Simulation summary

cubic MgScAgTl (F-43m, no. 216)
functional: PET-OMat-S (machine-learned potential)
unit cell volume (Z = 4): 336.3 Å³
volume per atom: 21.02 Å³

hexagonal LaRh₃Si₂ (P6/mmm, no. 191)
functional: DFT (PBEsol)
unit cell volume (Z = 1): 97.74 Å³
volume per atom: 16.29 Å³

Ba2Cu2Se3 (C2)
functional: r2SCAN meta-GGA
cell volume (Z = 16): 3443 Å³

orthorhombic SiGe (Pnnm, no. 58)
functional: r2SCAN meta-GGA
unit-cell volume: 170.6 Å³
number of formula units Z: 4

monoclinic SrCaPd₂Ga₄Si₂ (C2, no. 5)
functional: DFT (PBEsol)
volume of the unit cell: 367.7 Å³
number of formula units Z: 2
volume per atom: 18.38 Å³

tetragonal Pt₃Ni₃Pb₂ (P-4m2, no. 115)
functional: DFT (PBEsol)
unit cell volume: 121.3 Å³
number of formula units Z: 1

hexagonal LaCo₃Ga₂ (P6/mmm, no. 191)
functional: r2SCAN meta-GGA
cell volume: 279.7 Å³
number of atoms in the cell: 18

orthorhombic Ga₅N₃Se₃ (Pmm2, no. 25)
functional: BEEF-vdW
unit cell volume: 187.8 Å³
number of atoms in the cell: 11
volume per atom: 17.07 Å³